Q: What does SevenNet-l3i5 (machine-learned potential) give for monoclinic La2Mo2C3 (lanthanum molybdenum carbide) (C2/m)?
A: The lowest optical phonon at the zone centre (negative if imaginary) is 84.57 cm⁻¹.

Task: estimate the DFT (r2SCAN) result for hexagonal Al14KTe2Th6Y2 (P-6m2).
Answer: volume 25.3 Å³/atom

Q: What does r2SCAN+rVV10 give for the (110) tetragonal Cu2GeMgTe4 surface (I-42m) (MgGeTe2-terminated, with Te beneath and, on the other side, Te-terminated, with 2 Cu beneath)?
A: The mean surface energy is 0.55 J/m² and the mean tensile surface stress averaged over directions is 0.6 N/m.

Task: estimate the DFT (r2SCAN) result for cubic Hf-Fe-Rh compound HfFe4Rh (F-43m).
Answer: absorption of a small sphere in water (400 to 700 nm) 14 μm²/μm³ and absorption of a small sphere in water (700 to 1350 nm) 3.4 μm²/μm³

Task: estimate the r2SCAN+rVV10 result for a neutral Te vacancy defect (Vac(Te)) in trigonal Cu2PdTe6 (copper palladium telluride) (P-31m) (Te-rich regime).
Answer: formation energy 0.87 eV

Task: estimate the DFT (r2SCAN) result for hexagonal La-Pd-Pt-In compound La3Pd2PtIn3 (P-62m).
Answer: nearest neighbours (Pt–In) 2.83 Å, nearest neighbours (Pd–In) 2.98 Å and nearest neighbours (La–Pd) 3.14 Å

Q: What does DFT (r2SCAN) give for tetragonal ordered SrIn0.8Al0.2 (P4/mmm)?
A: The interband ε2 (3 eV) is 5.0 and the interband ε2 (5 eV) is 4.7.

Q: What does r2SCAN + spin-orbit coupling give for trigonal AgBiSe2 (silver bismuth selenide) (P-3m1)?
A: The valence spin splitting is 0.00 meV, the valence spin splitting coefficient α is 0.00 eV Å, the conduction spin splitting is 0.00 meV and the conduction spin splitting coefficient α is 0.00 eV Å.

Task: estimate the DFT (r2SCAN) result for monoclinic AgMnO8Se2 (C2/m).
Answer: mean Bader charge (Ag) 0.82 e, mean Bader charge (Mn) 1.92 e, mean Bader charge (Se) 2.97 e and mean Bader charge (O) -1.08 e

Task: estimate the DFT (r2SCAN) result for cubic Mn2Rh6B (manganese rhodium boride) (Fm-3m).
Answer: formation energy -0.32 eV/atom

Task: estimate the r2SCAN+rVV10 shifted to the HSE06 gap result for Ca(N3)2·2H2O (P21/c).
Answer: refractive index at long wavelengths 1.82, electronic permittivity 3.32, refractive index at 589 nm 1.86, birefringence at long wavelengths 0.752, birefringence at 589 nm 0.820 and onset of direct absorption at 1 per μm 5.75 eV

Task: estimate the DFT (r2SCAN) result for rhombohedral Rb2Mg3NpF12 (rubidium magnesium neptunium fluoride) (R-3m).
Answer: distance to the next valence band of its spin 0.00 eV and distance to the valence top of the other spin 1.94 eV

Task: estimate the DFT (r2SCAN) result for orthorhombic Sr-Ir-Al compound SrIr2Al3 (Cmcm).
Answer: states at the Fermi level 0.37 per eV per atom

Task: estimate the HSE06+D3(BJ) result for a neutral Mg-on-Sn antisite in MgSn2O3 (Pmmn) (24-atom cell).
Answer: calculated widest gap near the Fermi level 1.975 eV and calculated gap between filled and empty levels 1.975 eV

Task: estimate the DFT (r2SCAN) result for orthorhombic AsCu2SSe2 (Cmc2_1).
Answer: colour CIELAB (L*) 60, colour CIELAB (a*) -6, colour CIELAB (b*) -5 and colour CIELAB (C*) 8

Q: What does r2SCAN+rVV10 give for triclinic C9H14F6N3P (P-1)?
A: The field gradient Vzz (P) is 0.14 ×10²¹ V/m² and the field gradient's asymmetry (P) is 0.61.